At the hybrid DFT (HSE06) level, MnKI3 (P21/c) shows a net moment of 0.00 μB/formula unit.
According to r2SCAN+rVV10, Hf2CsTe4 (P2/m) has a net moment of 0.00 μB/formula unit.
At the DFT-PBEsol level, LiMgPdSn-type CoFeVSi shows a net moment of 1.91 μB/formula unit.
According to DFT-PBE, Be2NiB2 (Pmmn) has a net moment of 0.00 μB/formula unit.
According to OFR2, Al2ZrGe (I4/mmm) has a net moment of 0.00 μB/formula unit.
According to DFT (r2SCAN), CuZnRb2Cl6 (P-3m1) (remark: another spin order may be lower) has a net moment of 1.0 μB/formula unit.
According to DFT (r2SCAN), Rh3Ce (Pm-3m) has a net moment of 0.00 μB/formula unit.
At the DFT (LDA) level, FeCu5 (Cmmm) (remark: another spin order may be lower) shows a net moment of 2.74 μB/formula unit.
According to TPSS, Ni5Ir (Amm2) has a net moment of 3.81 μB/formula unit.
At the DFT (r2SCAN) level, BeEu3O5 (Pnma) shows a net moment of 19.00 μB/formula unit.
At the DFT (r2SCAN) level, Sn3Zn3CsCl13 (P63) shows a net moment of 0.00 μB/formula unit.
According to DFT (r2SCAN), VCu2LaBa2O8 (P4/mmm) has a net moment of 0.00 μB/formula unit.
According to DFT (r2SCAN), In2SiF6 (Fm-3m) has a net moment of 0.00 μB/formula unit.
At the optB86b-vdW level, Bi2ICl (Cm) shows a net moment of 0.00 μB/formula unit.
According to DFT (r2SCAN), Sc4GeS2 (Pnma) has a net moment of 0.00 μB/formula unit.
At the DFT-PBE level, Ba5PtTlGe (Fmmm) shows a net moment of 0.00 μB/formula unit.
According to r2SCAN+rVV10, SnThS3 (Pnma) has a net moment of 0.00 μB/formula unit.
According to r2SCANh, Sc4Bi2O9 (P1) has a net moment of 0.00 μB/formula unit.
According to DFT (r2SCAN), Ti4C3O (Pm-3m) has a net moment of 0.00 μB/formula unit.
At the DFT (r2SCAN) level, RuFeSr4O8 (P4/mmm) (remark: the magnetic order is undecided) shows a net moment of 5.99 μB/formula unit.
At the r2SCAN+U level, RuCoCa2O5 (Cc) shows a net moment of 1.00 μB/formula unit.
At the AM05+SOC level, InAgPdCo (Pmmm) (remark: another spin order may be lower) shows a net moment of 1.20 μB/formula unit.
According to r2SCAN+rVV10, AlNiMn2 (Pmma) has a net moment of 0.00 μB/formula unit.
According to r2SCAN+rVV10, Zn2Sr2LiAs3 (P63/mmc) has a net moment of 0.00 μB/formula unit.
According to DFT (r2SCAN), YMnCo4 (Cmmm) has a net moment of 9.8 μB/formula unit.
At the DFT (r2SCAN) level, BaFe2O4 (Cmc21) shows a net moment of 0.00 μB/formula unit.
At the r2SCAN+rVV10 level, GaBa4LiSb4 (I222) shows a net moment of 0.00 μB/formula unit.
At the DFT-PBEsol level, Hf3CuS6 (P31m) shows a net moment of 0.00 μB/formula unit.
According to r2SCANh, CoAuAg2O4 (Pm) (remark: doubtful: it relaxed to a cell whose proportions differ from the given one's by over 8%) has a net moment of 0.00 μB/formula unit.
According to DFT (r2SCAN), Ir12CoMn3 (P4/mmm) has a net moment of 0.07 μB/formula unit.
At the DFT-PBEsol level, copper chromate (CuCrO4) (Cmcm) (remark: other calculations of this phase find no net moment) shows a net moment of 0.98 μB/formula unit.
According to DFT-PBEsol, Cu2Sb-type manganese aluminum germanide has a net moment of 1.75 μB/formula unit.